compound & symmetry & case & method & remark & result \\
\hline
quartz (silica) & No. 154 & nearest-neighbor Cu_i–N_O pair & HSE06 & - & total magnetic moment in charge state +2 2 Bohr magnetons; total magnetic moment in charge state +1 1 Bohr magnetons; total magnetic moment in charge state 0 0 Bohr magnetons \\
theta-alumina & No. 12 & nearest-neighbor V_O–Ga_Al pair & HSE06 & Ga_Al–v_O(+2) has rearranged away from the named sites & total magnetic moment in charge state +2 0 Bohr magnetons \\
gallium nitride (GaN) & - & nearest-neighbor Ga_i–Mn_Ga pair & HSE06 & Mn_Ga–Ga_i(+2) has rearranged away from the named sites & total magnetic moment in charge state +2 5 Bohr magnetons \\